trigonal Ag1 Cl6 Li1 Pu1 (No. 163) | r²SCAN+U | E$_{form}$ -1.74 eV atom⁻¹
HfWO4 (P4/nmm) | AM05 (remark: doubtful: it includes the strain energy of another functional's geometry) | E$_{form}$ -2.45 eV atom⁻¹
tetragonal Cu1 Ga3 Ni4 (No. 123) | r²SCAN | E$_{form}$ -0.30 eV atom⁻¹
monoclinic Na1 Pa1 Te4 Tl2 (No. 10) | r²SCAN+rVV10 | E$_{form}$ -0.78 eV atom⁻¹
monoclinic Ag2 Na3 Rb1 Sb2 (No. 6) | r²SCAN+rVV10 | E$_{form}$ -0.39 eV atom⁻¹
BaPd2Bi (Pmmn) | r²SCAN+rVV10 | E$_{form}$ -0.67 eV atom⁻¹
AgAu4Zn8 (Pmm2) | r²SCAN | E$_{form}$ -0.12 eV atom⁻¹
WN2 (Fd-3m) | r²SCAN | E$_{form}$ -0.30 eV atom⁻¹
epsilon-FeSi (P213) | PBE+D3 | E$_{form}$ -0.64 eV atom⁻¹; vs experiment: formation enthalpy = -19 kcal/mol (298 K)
orthorhombic Cu1 Ge3 (No. 64) | r²SCAN | E$_{form}$ 0.32 eV atom⁻¹
orthorhombic Ca11 Mg9 Zn4 (No. 65) | r²SCAN | E$_{form}$ -0.12 eV atom⁻¹
orthorhombic Li1 Pb2 S5 U1 (No. 36) | r²SCAN+rVV10 | E$_{form}$ -1.15 eV atom⁻¹